{"formula": "La7Zn", "sg": "Fm-3m", "xc": "SevenNet-0 (machine-learned potential)", "cell volume V [Å³]": 1092, "number of formula units Z": 4}
{"formula": "hexagonal HfRe3VZr", "sg": "P6_3mc", "xc": "DFT (PBEsol)", "cell volume V [Å³]": 200.5, "number of formula units Z": 2}
{"formula": "L10 NiZn", "sg": "P4/mmm", "xc": "DFT-LDA", "cell volume V (2 atoms) [Å³]": 22.02, "volume per atom [Å³]": 11.01}
{"formula": "triclinic AgCl8H2Tc", "sg": "P-1", "xc": "r2SCAN+rVV10", "cell volume V (12 atoms) [Å³]": 266.5, "volume per atom [Å³]": 22.21}
{"formula": "rhombohedral CaLi4P2", "sg": "R-3m", "xc": "HSE06 hybrid DFT", "cell volume V (hexagonal axes, Z = 3) [Å³]": 344.9}
{"formula": "cubic Au2InPd", "sg": "F-43m", "xc": "HSE06 hybrid DFT", "cell volume V (Z = 4) [Å³]": 280.6}
{"formula": "AlB2-type zirconium diboride", "xc": "r2SCAN0", "cell volume V (Z = 1) [Å³]": 30.51}
{"formula": "monoclinic MnPb5S6", "sg": "C2/m", "xc": "r2SCAN+rVV10", "cell volume V [Å³]": 592.6, "number of atoms in the cell": 24, "volume per atom [Å³]": 24.69}